Simulation summary

Formula	Symmetry	Case	Theory	Remark	Result
Ba2CaPd3O6	Fmmm	holes	HSE06+SOC	-	highest power factor over relaxation time (300 K) 9.9 ×10¹⁰ W/(m K² s); highest power factor over relaxation time (600 K) 10 ×10¹⁰ W/(m K² s); highest power factor over relaxation time (900 K) 9.1 ×10¹⁰ W/(m K² s)
orthorhombic Si2Se	Cmcm	electrons as charge carriers	r²SCAN+SOC	The undoped crystal's own electrons and holes change the coefficient by 10 μV/K or more up to 10¹⁹ per cm³ at 300 K, up to 10¹⁹ at 600 K and up to 10²⁰ at 900 K, and the second set's often at heavier doping and lower temperature too. Those values hang on the gap, and on giving electrons and holes the same relaxation time. r2SCAN usually makes a gap too narrow. HSE06 gives these bands a gap of 0.50 eV	highest power factor over relaxation time (300 K) 6.9 ×10¹⁰ W/(m K² s); highest power factor over relaxation time (600 K) 17 ×10¹⁰ W/(m K² s); highest power factor over relaxation time (900 K) 35 ×10¹⁰ W/(m K² s)
rhombohedral BiSrO3	R3	hole transport	r²SCAN+SOC	The holes are so heavy that they may hop rather than move in bands, which the calculation assumes	highest power factor over relaxation time (300 K) 12 ×10¹⁰ W/(m K² s); highest power factor over relaxation time (600 K) 11 ×10¹⁰ W/(m K² s); highest power factor over relaxation time (900 K) 9.9 ×10¹⁰ W/(m K² s)
Ag2Sc2TiS6	P-31m	holes	HSE06+SOC	-	highest power factor over relaxation time (with a coefficient of at least 100 microvolt per K, 300 K) 27 ×10¹⁰ W/(m K² s)
triclinic Bi2S6O21	P-1	electrons as charge carriers	HSE06+SOC	The electrons are so heavy that they may hop rather than move in bands, which the calculation assumes	highest power factor over relaxation time (300 K) 3.5 ×10¹⁰ W/(m K² s); highest power factor over relaxation time (600 K) 2.9 ×10¹⁰ W/(m K² s); highest power factor over relaxation time (900 K) 2.4 ×10¹⁰ W/(m K² s)
tetragonal SmVO4 (samarium orthovanadate)	I41/a	hole transport	HSE06	-	highest power factor over relaxation time (300 K) 24 ×10¹⁰ W/(m K² s); highest power factor over relaxation time (600 K) 40 ×10¹⁰ W/(m K² s); highest power factor over relaxation time (900 K) 45 ×10¹⁰ W/(m K² s)
rhombohedral ZnK4P2	R-3m	electrons as charge carriers	r²SCAN+SOC	-	highest power factor over relaxation time (300 K) 2.3 ×10¹⁰ W/(m K² s); highest power factor over relaxation time (600 K) 6.2 ×10¹⁰ W/(m K² s); highest power factor over relaxation time (900 K) 16 ×10¹⁰ W/(m K² s)
black phosphorus (P)	-	electrons as charge carriers	HSE06+SOC	-	highest power factor over relaxation time (with a coefficient of at least 100 microvolt per K, 300 K) 6.7 ×10¹⁰ W/(m K² s); highest power factor over relaxation time (with a coefficient of at least 100 microvolt per K, 600 K) 37 ×10¹⁰ W/(m K² s)
matlockite-type calcium hydride chloride	-	hole transport	r²SCAN+SOC	The holes are so heavy that they may hop rather than move in bands, which the calculation assumes	highest power factor over relaxation time (300 K) 12 ×10¹⁰ W/(m K² s); highest power factor over relaxation time (600 K) 21 ×10¹⁰ W/(m K² s); highest power factor over relaxation time (900 K) 29 ×10¹⁰ W/(m K² s)
PbFCl-type NdSeF	-	electrons as charge carriers	r²SCAN+SOC	-	highest power factor over relaxation time (300 K) 3.2 ×10¹⁰ W/(m K² s); highest power factor over relaxation time (600 K) 8.9 ×10¹⁰ W/(m K² s); highest power factor over relaxation time (900 K) 16 ×10¹⁰ W/(m K² s)
hexagonal Rb3Bi	P63/mmc	electrons	HSE06+SOC	-	highest power factor over relaxation time (900 K) 5.5 ×10¹⁰ W/(m K² s)
Ca2NbN3	C2/c	electrons	HSE06+SOC	-	highest power factor over relaxation time (300 K) 6.8 ×10¹⁰ W/(m K² s); highest power factor over relaxation time (600 K) 18 ×10¹⁰ W/(m K² s); highest power factor over relaxation time (900 K) 33 ×10¹⁰ W/(m K² s)